Mg2ZnS3 (Cmc21) by r²SCAN+rVV10 → unit cell volume 514.6 Å³, number of formula units Z 4
orthorhombic CaLa₃Se₄ (Cmmm, No. 65) by HSE06 → volume of the unit cell 441.6 Å³, number of formula units Z 2, volume per atom 27.60 Å³
tetragonal LiZrIn₆ (P4/mmm, No. 123) by GGA-PBEsol → conventional cell volume (8 atoms) 174.7 Å³
hexagonal IrCuAl₆ (P6̄m2, No. 187) by revPBE → unit-cell volume (8 atoms) 127.2 Å³
Ti6FeZn5 (Immm) by r²SCAN → unit cell volume 361.2 Å³, number of formula units Z 2
orthorhombic La₂HfO₅ (Cmcm, No. 63) by GGA-PBEsol → unit cell volume 551.7 Å³, number of atoms in the cell 32
tetragonal W₃Rh₂Pt (P4/mmm, No. 123) by OFR2 → unit cell volume 88.33 Å³, number of atoms in the cell 6
Ca3N2 (R-3c) by r²SCAN+rVV10 → unit cell volume (hexagonal axes) 538.2 Å³, number of atoms in the cell 30
monoclinic Hg₂Mn₂S₃Te (Pm, No. 6) by GGA-PBEsol → unit cell volume 181.6 Å³, number of formula units Z 1
orthorhombic Hf₂ZrTaO₈ (Pmm2, No. 25) by GGA-PBE → unit cell volume (Z = 1) 134.1 Å³, volume per atom 11.17 Å³
orthorhombic GaPSe₂S₂ (P222, No. 16) by HSE06+D3 → unit cell volume 306.6 Å³, number of atoms in the cell 12
rhombohedral ScGaO₃ (R3c, No. 161) by GGA-PBE → unit cell volume (hexagonal axes, 30 atoms) 331.6 Å³, volume per atom 11.05 Å³